According to PET-OMat, harmonic, at constant volume, on a structure that the potential relaxed and DFT didn't, MnRuO3(SO4) [P-1] has a harmonic heat capacity at 298 K by a learned potential of 175 J/(mol K). According to a learned potential, harmonic, at constant volume, on a structure that the potential relaxed and DFT didn't, Rb3Fe2GaO6 [P2_1] has a harmonic heat capacity at 298 K by a learned potential of 246 J/(mol K). According to a learned potential, harmonic, at constant volume, without any electrons' part, on a structure that the potential relaxed and DFT didn't, rhodium monoboride (RhB) [F-43m] has a harmonic heat capacity at 298 K by a learned potential of 37.4 J/(mol K). At the PET-MAD, harmonic, at constant volume, on a structure that the potential relaxed and DFT didn't level, La3ScGe3 [P21/c] shows a harmonic heat capacity at 298 K by a learned potential of 169.4 J/(mol K). At the a learned potential, harmonic, at constant volume, on a structure that the potential relaxed and DFT didn't level, LaYGa2O6 [R3] shows a harmonic heat capacity at 298 K by a learned potential of 195 J/(mol K). At the a learned potential, harmonic, at constant volume, without any electrons' part, on a structure that the potential relaxed and DFT didn't level, Hf4NiSi [I422] shows a harmonic heat capacity at 298 K by a learned potential of 141.6 J/(mol K). According to a learned potential, harmonic, at constant volume, without any electrons' part, on a structure that the potential relaxed and DFT didn't, IrGa2 [Fm-3m] has a harmonic heat capacity at 298 K by a learned potential of 71.7 J/(mol K). According to a learned potential, harmonic, at constant volume, without any electrons' part, on a structure that the potential relaxed and DFT didn't, Ca2CdAs2 [Cmc2_1] (element: Cd) has a harmonic heat capacity at 298 K by a learned potential of 119.0 J/(mol K).